crystal & symmetry & system & functional & static permittivity & lab value \\
\hline
ordered Ge0.25Si0.75O2 & No. 65 & +1.6% biaxial strain in the (001) plane, other dimensions held & DFT (PBEsol) & 13 & - \\
ScYO3 & No. 62 & - & DFT (r2SCAN) & 26 & ScYO3 (amorphous): static permittivity = 17 (film) \\